Computed values

When rhombohedral CSbTi2 [R-3m, no. 166] is calculated with r²SCAN, the cell volume (hexagonal axes) is 182.3 Å³ and the number of formula units Z is 3. We ran r²SCAN on tetragonal MoNi2Ru [P4/mmm, no. 123] and found that its unit cell volume is 50.03 Å³, its number of formula units Z is 1 and its volume per atom is 12.51 Å³. When trigonal Hg3SeTe2 [P3m1, no. 156] is calculated with PET-OMAD-S (machine-learned potential), the volume of the unit cell (Z = 1) is 196.2 Å³. When ClOF3 [P212121] is calculated with r2SCAN+rVV10, the unit cell volume is 274.4 Å³, the number of formula units Z is 4 and the volume per atom is 13.72 Å³.